As1 Li1 O6 Te1 (R3, No. 146) was studied in r²SCAN, where its particle elongation (Gibbs–Wulff construction) equals 1 and its fraction of the Wulff shape covered by the predominant {hkl} family equals 36 %. Al3 In2 P5 (R3m, No. 160) (+2% biaxial (0001) strain at constant perpendicular cell length) was studied in TPSS, where its electron effective mass equals 0.36 m₀. Within r²SCAN, Tb3Ni13B2 (P6/mmm) is found to have a Tb 5d contribution to N(E<sub>F</sub>) in states per eV per Tb atom of 0.27, a Ni 3d contribution to N(E<sub>F</sub>) in states per eV per Ni atom of 0.52 and a B 2p contribution to N(E<sub>F</sub>) in states per eV per B atom of 0.18. C1 Sb1 Zr2 (P6<sub>3</sub>/mmc, No. 194) was studied in r²SCAN, where its σ<sub>abs</sub>/V for a small spherical nanoparticle in water at λ = 400–700 nm equals 17 μm²/μm³ and its σ<sub>abs</sub>/V for a small spherical nanoparticle in water at λ = 700–1350 nm equals 5.6 μm²/μm³. Within r²SCAN, LuTiGe (P4/nmm) is found to have a nearest-neighbour Ti–Ge distance of 2.75 Å and a nearest-neighbour Lu–Ge distance of 2.91 Å. Hf6ZrC3N4 (C2/m) was studied in GGA-PBEsol, where its mean density of states in a window of roughly ±0.4 eV centred on E<sub>F</sub> equals 0.207 states/eV per atom. C3 Mo2 Ti2 (C2/m, No. 12) was studied in r²SCAN, where its mass density equals 6.785 g cm⁻³, its average distance from each atom to its closest neighbor equals 2.095 Å, its cell parameter a equals 10.07 Å, its b-axis length equals 3.046 Å, its unit-cell edge length c equals 5.272 Å and its angle between the a and c axes of the conventional cell equals 101.5 °. AlGaN<sub>2</sub>(0001) covered by Au<sub>3</sub>Zn was studied in r²SCAN, where its interfacial energy equals 1.17 J m⁻². Bi1 Na1 O6 Sn2 (R3, No. 146) was studied in GGA-PBEsol, where its ΔE<sub>f</sub> equals -1.60 eV per atom. Within r²SCAN, SrAlSbO5 (C2/c) is found to have a bulk modulus of 127 GPa. C<sub>18</sub>H<sub>19</sub>F<sub>2</sub>FeN<sub>6</sub>O<sub>3</sub>S<sub>2</sub> (Cc, No. 9) was studied in HSE, where its net magnetic moment μ equals 0.10 μB per atom. Within r2SCAN + SOC, mobile holes (h⁺) in Rb<sub>2</sub>CrO<sub>4</sub> (rubidium chromate) (Pnma, No. 62) (remark: The holes are so heavy that they may hop rather than move in bands, which the calculation assumes) is found to have a Seebeck coefficient α for a doping density of 1e+18/cm³ at 300 K of 776 μV K⁻¹, a Seebeck coefficient α for a doping density of 1e+19/cm³ at 300 K of 578 μV K⁻¹, a Seebeck coefficient α for a doping density of 1e+20/cm³ at 300 K of 382 μV K⁻¹ and a Seebeck coefficient α for a doping density of 1e+21/cm³ at 300 K of 195 μV K⁻¹. In experiments on Fe1 Ni1 (fcc, Fm-3m), the saturation magnetisation is 1.6 T. Fe1 Ni1 (P6<sub>3</sub>/mmc, No. 194) was studied in r2SCAN + SOC, where its spin-only magnetisation equals 1.82 T. CeIr2Si2 (I4/mmm) was studied in r²SCAN, where its ω<sub>p</sub> equals 1.76 eV, its square root of the mean-square Fermi velocity equals 1.92 ×10⁵ m/s, its electrical resistivity times electron MFP equals 33.6 ×10⁻¹⁶ Ω m², its lowest plasma frequency ω<sub>p</sub> equals 1.70 eV, its maximum plasma frequency equals 1.79 eV and its resistivity scaling figure of merit ρλ for the best axis equals 31.2 ×10⁻¹⁶ Ω m². Within r2SCAN+rVV10 with HSE06 band edges, zinc phosphide (001) with a hafnium nitride (100) overlayer (remark: this method failed a lab check: a barrier's change between two metals on one substrate) is found to have an n-type Schottky barrier of 1.01 eV and a p-type Schottky barrier of 0.16 eV. Within HSE06+D3(BJ), S1 Se1 Te2 Zr2 (P3m1, No. 156) is found to have a mean density of states in a window of roughly ±0.4 eV centred on E<sub>F</sub> of 0.189 states/eV per atom. Ca1 Rh1 Si2 (Cmcm, No. 63) was studied in r²SCAN, where its spectral extent of optical hyperbolicity equals 0.00 eV and its mean ε2 over 800–2500 nm (interband only, no Drude term) equals 22. As4 Ca2 Nb1 Ni3 (P-4m2, No. 115) was studied in r²SCAN, where its absorptive part of the interband relative permittivity at 0.5 eV equals 34, its absorptive part of the interband relative permittivity at 0.75 eV equals 21, its absorptive part of the interband relative permittivity at 1 eV equals 17, its absorptive part of the interband relative permittivity at 1.25 eV equals 14, its absorptive part of the interband relative permittivity at 1.5 eV equals 15 and its absorptive part of the interband relative permittivity at 2 eV equals 14. Within r²SCAN, Sr3Pd2Al4 (C2/m) is found to have a shear modulus μ of 21.9 GPa, a tensile modulus of 57.1 GPa, a Poisson's ratio ν of 0.30, a mass density of 4.22 g cm⁻³, an inverse volume compressibility of 48.0 GPa and a universal anisotropy index (5G_V/G<sub>R</sub> + K<sub>V</sub>/K<sub>R</sub> − 6) of 0.22. Within r²SCAN, Ho2 Ni2 Sn1 (P4/mbm, No. 127) is found to have an elastic tensor component C<sub>11</sub> of 147 GPa, an elastic tensor component C<sub>12</sub> of 66.5 GPa, an elastic tensor component C<sub>13</sub> of 80.1 GPa, an elastic tensor component C<sub>33</sub> of 122 GPa, an elastic tensor component C<sub>44</sub> of 48.3 GPa and an elastic tensor component C<sub>66</sub> of 43.2 GPa. Ge1 In3 Pd4 Sr2 (P-4m2, No. 115) was studied in r²SCAN, where its absorptive part of the interband relative permittivity at 0.5 eV equals 93, its absorptive part of the interband relative permittivity at 0.75 eV equals 58, its absorptive part of the interband relative permittivity at 1 eV equals 43, its absorptive part of the interband relative permittivity at 1.25 eV equals 27, its absorptive part of the interband relative permittivity at 1.5 eV equals 19 and its absorptive part of the interband relative permittivity at 2 eV equals 8.2. Within r2SCAN+rVV10, strontium cyanamide (01-12)/zinc oxide (11-20) is found to have a work of separation of 0.884 J m⁻², a shortest interfacial contact distance of 2.08 Å and an interfacial dipole of -1.07 eV. half-Heusler TiIrAs (F-43m) (-1% biaxial strain in the (001) plane) was studied in PBEsol+DMFT, where its maximum dynamically screened moment of a d shell in the paramagnetic state equals 0.034 μB and its largest unscreened (instantaneous) d-shell local moment equals 1.540 μB. InAsO<sub>4</sub> (indium arsenate) (C222<sub>1</sub>, No. 20) was studied in mTASK (remark: doubtful), where its harmonic mean of the directional hole effective masses equals 4.554 m₀.